Calculated properties

formula	symmetry	functional	result
rhombohedral MgMnI₄	No. 166	r2SCAN+U+rVV10	electron effective mass in the ab plane 0.80 m_e
SrSn2F6	C2/c	r2SCAN	electron effective mass along a direction 13° from [001] 0.71 m_e; electron effective mass along b 1.4 m_e; electron effective mass at 13° from the normal to the bc plane 1.9 m_e